{"compound": "sodium hexafluorotantalate", "space_group": "P4₂/mcm, tetragonal", "method": "SG4", "E_form [eV atom⁻¹]": -3.1}
{"compound": "SrPt₂S₄", "space_group": "P2₁/m, monoclinic", "method": "r2SCAN meta-GGA", "second-order elastic constant C46 [GPa]": -9.9}
{"compound": "(001)-oriented β′-NbRu surface", "system": "top layer Ru, then Nb and, on the other side, top layer Nb, then Ru", "method": "r2SCAN meta-GGA", "mean E_surf [J/m2]": 2.74, "average tensile surface stress (τ11 + τ22)/2 [N/m]": 0.4}
{"compound": "NbRuCoPt", "space_group": "Pmmm, orthorhombic", "system": "+1.5% biaxial strain in the (001) plane", "method": "DFT (PBEsol)", "volume per atom [Å^3/atom]": 14}
{"compound": "Ce₂Hf₂O₇", "space_group": "Fd3̄m, cubic", "method": "r2SCAN+U", "formation energy relative to the convex hull [meV per atom]": 0.0, "ρ [g/cm³]": 8.09}
{"compound": "CuAu-ordered Ga₀.₅Al₀.₅As", "system": "at 8 GPa", "observed": "Ga0.5Al0.5As (alloy, F-43m) at ambient pressure: thermal conductivity = 11 W/(m K) (alloy)", "method": "r2SCAN meta-GGA", "lowest ω_opt(Γ) (< 0 if imaginary) [cm^-1]": 88.54, "Tr(κL)/3 at 300 K [W/(m K)]": 48.43, "κ_lat ⊥ c at 300 K [W/(m K)]": 48.90, "Tr(κL)/3 at 300 K with zero isotopic mass variance [W/(m K)]": 49.18}
{"compound": "LaNi₅Al₇", "space_group": "Imm2, orthorhombic", "method": "r2SCAN meta-GGA", "Drude plasma energy ħΩ_p [eV]": 2.30, "rms electron group velocity at EF [×10⁵ m/s]": 3.05, "λ × ρ0 [×10⁻¹⁶ Ω m²]": 32.9, "minimum unscreened plasma frequency [eV]": 1.75, "ωp,max [eV]": 3.06, "product of resistivity and electron mean free path along the most favourable axis [×10⁻¹⁶ Ω m²]": 20.8}
{"compound": "BaAl₂(P₂O₇)₂", "space_group": "P1̄, triclinic", "system": "valence-band holes", "method": "r2SCAN + SOC", "thermoelectric power (TEP) at 900 K with doping of 1e+18 per cubic centimetre [uV/K]": 812, "thermoelectric power (TEP) at 900 K with doping of 1e+19 per cubic centimetre [uV/K]": 614, "thermoelectric power (TEP) at 900 K with doping of 1e+20 per cubic centimetre [uV/K]": 415, "thermoelectric power (TEP) at 900 K with doping of 1e+21 per cubic centimetre [uV/K]": 216}
{"compound": "Nb₂MoSe", "space_group": "P4/nmm, tetragonal", "method": "DFT (PBEsol)", "ρ [g/cm³]": 8.43, "energy relative to competing phases [meV per atom]": 97, "DOS at the Fermi level [per eV per atom]": 0.71}
{"compound": "HfVN₂", "space_group": "P6₃/mmc, hexagonal", "method": "r2SCAN meta-GGA", "E_form [eV atom⁻¹]": -1.5}
{"compound": "CaFe2O4-type BaGd₂O₄", "method": "r2SCAN meta-GGA", "∂Pa/∂T at constant strain at 300 K [MPa/K]": 3.4, "temperature derivative of thermal pressure in the b direction at 300 K [MPa/K]": 3.7, "temperature derivative of thermal pressure in the c direction at 300 K [MPa/K]": 3.3}
{"compound": "Cu₂Al₂TeSe₃", "space_group": "C2, monoclinic", "system": "electron transport", "method": "r2SCAN + SOC", "thermoelectric power (TEP) at 900 K with doping of 1e+18 per cubic centimetre [uV/K]": -419, "thermoelectric power (TEP) at 900 K with doping of 1e+19 per cubic centimetre [uV/K]": -230, "thermoelectric power (TEP) at 900 K with doping of 1e+20 per cubic centimetre [uV/K]": -97}